{"formula": "Zn₃Pt₄MgCa₂", "sg": "P-4m2, No. 115", "xc": "r2SCAN", "ωp [eV]": 4.34, "√⟨v_F²⟩ [×10⁵ m/s]": 6.38, "ρ·λ [×10⁻¹⁶ Ω m²]": 18.2, "min. plasma freq. [eV]": 4.01, "maximum plasma frequency [eV]": 4.50, "resistivity scaling figure of merit ρλ for the best axis [×10⁻¹⁶ Ω m²]": 17.1}
{"formula": "AlCa₂Ba", "sg": "P4/mmm, No. 123", "xc": "r2SCAN", "CIE L*": 78, "redness (a*)": 2, "CIELAB yellow-blue coordinate b*": 2, "colour coordinate C* (CIELAB)": 3}
{"formula": "a-Al₂₀.₉Si₂₀.₁O₃₃.₆N₂₅.₃", "xc": "r2SCAN+rVV10", "remark": "a learned potential made the glass", "mass per unit volume [g/cc]": 2.92}
{"formula": "γ-SeO₂", "xc": "r2SCAN+rVV10 and r2SCAN", "αh": 4.19, "polaronic binding energy of a hole [meV]": 271, "mean LO phonon frequency ωLO [meV]": 60}
{"formula": "film of LuSi on Si(110), with interfacial Ag", "xc": "r2SCAN", "specific interfacial energy [J m⁻²]": 0.87}
{"formula": "TaNb2Mn3", "sg": "P4/mmm", "xc": "PET-OMat-S (machine-learned potential)", "min. optical phonon freq. at Γ (imag. as negative) [cm⁻¹]": 85.29}
{"formula": "Co₄MgO₈", "sg": "R3m, No. 160", "xc": "r2SCAN+U shifted to the HSE06 gap", "long-wavelength index of refraction": 2.72, "optical dielectric constant": 7.40, "index of refraction n for 589 nm light": 3.47, "Δn(λ → ∞)": 0.318, "birefringence Δn at 589 nm": 0.735, "threshold energy for direct absorption of 1 per micrometer [eV]": 2.15}
{"formula": "CsK₂OI", "sg": "P4/mmm, No. 123", "xc": "HSE06", "calculated direct band gap [eV]": 1.626}
{"formula": "ScI3", "sg": "R-3", "xc": "r2SCAN+rVV10", "magnitude of the I quadrupole coupling constant [MHz]": 332, "max. NQR freq. (I) [MHz]": 98.9}
{"formula": "VKSe₂", "sg": "R-3m, No. 166", "xc": "r2SCAN", "energy above the ground-state hull [meV/atom]": 32, "cohesive energy [eV per atom]": 3.81, "theoretical density [g/cc]": 4.30}
{"formula": "Na₈SF₆", "sg": "R-3, No. 148", "case": "same cell size and shape as Ag₈SF₆", "xc": "PBEsol", "min. optical phonon freq. at Γ (imag. as negative) [cm⁻¹]": 23.91}
{"formula": "C₁₄H₁₂Br₂O₆Zn", "sg": "C2/c, No. 15", "xc": "r2SCAN+rVV10", "n(Zn 3d) per atom summed over filled states": 10, "occupied Zn 3d band center relative to the valence band maximum [eV]": -4.33, "n(H 1s) per atom summed over filled states": 0.6, "occupied H 1s band center relative to the valence band maximum [eV]": -5.88, "n(C 2p) per atom summed over filled states": 2.7, "occupied C 2p band center relative to the valence band maximum [eV]": -4.43}
{"formula": "Pt₅Mn", "sg": "Cmmm, No. 65", "case": "(010) biaxial strain, ε∥ = +2%, ε⊥ = 0", "xc": "PBEsol", "min. optical phonon freq. at Γ (imag. as negative) [cm⁻¹]": 91.11}
{"formula": "VRb₂Br₄I₂", "sg": "C2/m, No. 12", "xc": "PET-OMat-S (machine-learned potential)", "remark": "without LO-TO splitting", "maximum zone-center phonon frequency (no LO-TO splitting) [cm⁻¹]": 229}
{"formula": "film of Cu₃VS₄(110) (P-43m) on WS₂(0001) (P6₃/mmc)", "xc": "r2SCAN+rVV10", "shortest interatomic distance across the interface [Å]": 2.18}
{"formula": "ZnBa₂Si₂O₇", "sg": "C2/c, No. 15", "case": "electrons as charge carriers", "xc": "HSE06+SOC", "absolute Seebeck coefficient S(T = 300 K) at doping level N = 1e+18 cm⁻³ [μV K⁻¹]": -383, "absolute Seebeck coefficient S(T = 300 K) at doping level N = 1e+19 cm⁻³ [μV K⁻¹]": -194, "absolute Seebeck coefficient S(T = 300 K) at doping level N = 1e+20 cm⁻³ [μV K⁻¹]": -59}